Simulation summary

According to r²SCAN, orthorhombic Ge11 Sn1 (space group C222) has a longest Ge bond length in the first coordination shell of 2.599 Å.

At the r²SCAN level, monoclinic Ba2 Ge1 Se4 (space group P2_1/m) (under biaxial strain of +2% in the (100) plane) shows a longest Ge bond length in the first coordination shell of 2.368 Å and an out-of-plane strain ε⊥ for the (100) orientation of -2.338 %.